Calculated properties

Crystal, Space group, Functional, Remark, Result
CsNiO₂, #15, r²SCAN+U, -, unit cell volume (Z = 4) 353.1 Å³; volume per atom 22.07 Å³
Ga₄O₈V, #12, r²SCAN+U, -, unit cell volume 286.0 Å³; number of formula units Z 2
Ca6Sn2O, Fm-3m, DFT (r2SCAN), -, unit cell volume (36 atoms) 950.0 Å³; volume per atom 26.39 Å³
Al3NbO6, P21/c, DFT (r2SCAN), -, unit cell volume (Z = 8) 784.8 Å³; volume per atom 9.810 Å³
LaSbTe3, Pnma, r²SCAN+rVV10, -, unit cell volume (Z = 4) 675.0 Å³
brownmillerite-type In₂O₅Sr₂, -, DFT-PBEsol, -, unit cell volume 553.0 Å³; number of atoms in the cell 36
GaAl2InO6, R3, vdW-DF-cx, -, unit cell volume (hexagonal axes) 301.0 Å³; number of atoms in the cell 30
Al₃AsGaN₃, #8, r²SCAN+SOC, -, unit cell volume 213.0 Å³; number of atoms in the cell 16
Au₂InSb, #11, DFT (r2SCAN), -, unit cell volume 179.8 Å³; number of atoms in the cell 8; volume per atom 22.47 Å³
AgPd, #70, vdW-DF3-opt1, -, unit cell volume 252.3 Å³; number of formula units Z 8; volume per atom 15.77 Å³
MoPt2-type Ni₂V, -, MEAM (force field), doubtful: it relaxed to a cell whose proportions differ from the given one's by over 8%, unit cell volume (6 atoms) 72.85 Å³
F₆TiTl₂, #164, PBE0, -, unit cell volume (9 atoms) 154.7 Å³
C₃Nb₂Ti₂, #12, DFT (r2SCAN), -, unit cell volume (14 atoms) 168.8 Å³
Ag₃FS, #2, r²SCAN+rVV10, -, unit cell volume (40 atoms) 653.2 Å³
BiS₅Sc₃Se, #11, DFT (r2SCAN), -, unit cell volume (Z = 2) 431.0 Å³; volume per atom 21.55 Å³
CdHgS2, P-4m2, DFT-PBE, -, unit cell volume 107.5 Å³; number of formula units Z 1